r2SCAN+U run on SnVF4 (space group Cmmm) finished: magnetic moment = 3.0 μB/formula unit
r2SCAN+rVV10 run on PtSeS (space group P3m1) finished: total spin moment = 0.00 μB per formula unit